Computed values

Compound  Symmetry  Theory  Remark  Magnetic moment per formula unit [μB]
Sc4IrCoPt2  R-3m  DFT-PBEsol  another spin order may be lower  0.70
HfCr2  Fd-3m  r2SCAN+rVV10  -  0.00
NiTi2(PO4)3  R-3c  r2SCAN+U  the magnetic order is undecided  3.00
Ce2O3  P-3m1  vdW-DF2  in its own antiferromagnetic order  0.00
AgCuIn2Sn2S8  Imm2  r2SCAN+rVV10  -  0.00
CsHg2I5  R3  r2SCAN+rVV10  -  0.00
L21 Ru2NbAl  -  DFT-r2SCAN  -  0.00
W3Pt6CoCu2  Cmmm  HISS  another spin order may be lower  2.13